Dy2ScS3 (space group I4/mmm) / r²SCAN / cell volume (12 atoms) 239.0 Å³ / volume per atom 19.92 Å³
hexagonal Ba2Ca3Bi3 (space group P63/mcm) / r²SCAN+rVV10 / cell volume (16 atoms) 606.7 Å³
monoclinic C16H28N2O2Hg (space group C2) / r²SCAN+D3(BJ) / unit-cell volume 1707 Å³ / number of formula units Z 4 / volume per atom 8.708 Å³
cubic CaLaSn4 (space group F-43m) / LDA / volume of the unit cell 650.1 Å³ / number of formula units Z 4
orthorhombic CoMnO4H (space group P21212) / r²SCAN / unit cell volume (Z = 2) 108.4 Å³ / volume per atom 7.740 Å³
Mo5Sb4 (space group I4/m) / r²SCAN / volume of the conventional unit cell (18 atoms) 356.4 Å³
B1 ScSb / LAK / conventional cell volume 211.3 Å³ / number of formula units Z 4
tetragonal BeHg3S4 (space group I-42m) / r²SCAN / volume of the conventional unit cell 358.6 Å³ / number of formula units Z 2 / volume per atom 22.41 Å³